Calculated properties

[HSE06, on the structure from r2SCAN, of the electrons alone, at long wavelengths] orthorhombic TiGeO₄ [Cmmm]: n (HSE06) = 2.210, birefringence Δn calculated with HSE06 = 0.225